Simulation summary

| formula | space group | case | functional | Sommerfeld constant [mJ/(mol K²)] |
|---|---|---|---|---|
| GdNi2P2 | #139 | uniaxial strain ε = +1.6% along [100] | PBEsol+DMFT | 4.405 |
| TiRuFeAl | I-4m2 | - | PBEsol+DMFT | 17.032 |